Computed values

formula	space group	case	theory	remark	result
monoclinic SrAgSbS3	P21/m	-	r2SCAN	-	mean Bader charge (Ag) 0.29 e; mean Bader charge (Sr) 1.55 e; mean Bader charge (Sb) 1.29 e; mean Bader charge (S) -1.04 e
monoclinic Ba3NF3	P21/m	missing N atom	DD-RSH-CAM	further charges may be stable	transition level above valence band (+3/+2) 0.77 eV; transition level below conduction band (+3/+2) 2.70 eV; transition level above valence band (+2/+1) 2.17 eV; transition level below conduction band (+2/+1) 1.30 eV